Computed values

Q: What does PET-OMat-S (machine-learned potential) give for the La-Au-Zn-Al compound LaAuZn2Al (Imm2)?
A: The unit cell volume (10 atoms) is 206.2 Å³ and the volume per atom is 20.62 Å³.

Q: What does HSE06+D3 give for CdBi2S4 (cadmium bismuth sulfide) (R-3m)?
A: The unit cell volume (hexagonal axes, 21 atoms) is 514.2 Å³ and the volume per atom is 24.49 Å³.

Task: estimate the PET-OMAD-S (machine-learned potential) result for Mg8SbAs3N2 (Amm2).
Answer: unit cell volume (28 atoms) 489.8 Å³

Q: What does r2SCAN+rVV10 give for FeSe (iron selenide) (P2/c)?
A: The unit cell volume is 170.8 Å³ and the number of formula units Z is 4.